Calculations on YbCuGe (space group P63/mmc) with r2SCAN meta-GGA yield an energy above hull of 16 meV/atom, a cohesive energy of 3.88 eV/atom, a states at Fermi level of 1.58 per eV per atom, an unenhanced Sommerfeld coefficient of 11.16 mJ/(mol K²), a density of 8.95 g/cm³ and a formation energy with spin-orbit coupling of -0.633 eV/atom. In the lab, YbCuGe (hexagonal) shows a Sommerfeld coefficient of 1.35 mJ/(mol K²) (specific heat) and a density of 9.49 g/cm³ (298 K).
With r2SCAN+rVV10, we obtain for BaLa<sub>2</sub>O<sub>2</sub> (space group I4/mmm, no. 139) an energy above hull of 66 meV/atom, a cohesive energy of 5.71 eV/atom, a states at Fermi level of 0.51 per eV per atom, an unenhanced Sommerfeld coefficient of 6.00 mJ/(mol K²) and a density of 4.45 g/cm³.
Calculations on IrPtSi (space group F-43m, no. 216) with DFT (PBEsol) yield a lowest optical phonon at the zone centre (negative if imaginary) of 187.6 cm⁻¹, a mean linear thermal expansion coefficient at 300 K of 6.281 10⁻⁶/K, a mean Grüneisen parameter at 300 K of 1.946, a heat capacity at constant pressure at 300 K of 68.46 J/(mol K) and an entropy at 298.15 K of 88.32 J/(mol K).
With r2SCAN meta-GGA, we obtain for AuZn3 with Ni on 2 of 8 Au sites and Sn on 7 of 24 Zn sites (remark: it fails the test of stability) a volume change on forming from the elements of -0.714 %, a heat of formation of -0.0956 eV/atom and an energy above competing phases of 0.080 eV/atom.
With r2SCAN, harmonic, at constant volume, we obtain for NaGaGe<sub>2</sub>O<sub>6</sub> pyroxene a harmonic heat capacity at 298 K by r2SCAN of 184 J/(mol K).
Calculations on Ti<sub>3</sub>NbFe (space group C2/m, no. 12) with r2SCAN meta-GGA yield an energy above hull of 66 meV/atom, a cohesive energy of 5.06 eV/atom, a states at Fermi level of 1.04 per eV per atom, an unenhanced Sommerfeld coefficient of 12.20 mJ/(mol K²) and a density of 6.18 g/cm³.
Calculations on Ni3GeSe2 (space group P63/mmc) (on the lattice of Ni3GeTe2) with PBEsol+DMFT yield an electronic heat capacity coefficient γ of 17.424 mJ/(mol K²).
Calculations on K2U2PuTe6 (space group C2/m) with r2SCAN+rVV10 yield an energy above hull of 32 meV/atom, a cohesive energy of 4.20 eV/atom, a states at Fermi level of 0.38 per eV per atom, an unenhanced Sommerfeld coefficient of 9.9 mJ/(mol K²), a density of 6.08 g/cm³ and a formation energy with spin-orbit coupling of -1.218 eV/atom.
Calculations on Mo<sub>3</sub>Al<sub>4</sub>Si<sub>2</sub> (space group C2, no. 5) with r2SCAN meta-GGA yield an energy above hull of 69 meV/atom, a cohesive energy of 4.84 eV/atom, a states at Fermi level of 0.49 per eV per atom, an unenhanced Sommerfeld coefficient of 10.44 mJ/(mol K²) and a density of 5.75 g/cm³.
With r2SCAN+rVV10, we obtain for BaSn<sub>2</sub>O<sub>2</sub>(OH)<sub>2</sub> (space group P2<sub>1</sub>/m, no. 11) an isochoric heat capacity (50 K) of 50.4 J/(mol K), an isochoric heat capacity (100 K) of 90.9 J/(mol K), an isochoric heat capacity (200 K) of 135.9 J/(mol K), an isochoric heat capacity (298 K) of 162.0 J/(mol K), an isochoric heat capacity (600 K) of 191.7 J/(mol K) and an isochoric heat capacity (1000 K) of 204.3 J/(mol K).
Calculations on Ba<sub>2</sub>Cu<sub>2</sub>Al<sub>3</sub> (space group C2/m, no. 12) with r2SCAN meta-GGA yield an energy above hull of 52 meV/atom, a cohesive energy of 3.47 eV/atom, a states at Fermi level of 0.44 per eV per atom, an unenhanced Sommerfeld coefficient of 7.28 mJ/(mol K²) and a density of 4.89 g/cm³.
With PBEsol+DMFT, we obtain for a nanosheet of FeNiSe<sub>4</sub> (space group C2/m, no. 12) (2 layers) an electronic heat capacity coefficient γ of 43.818 mJ/(mol K²).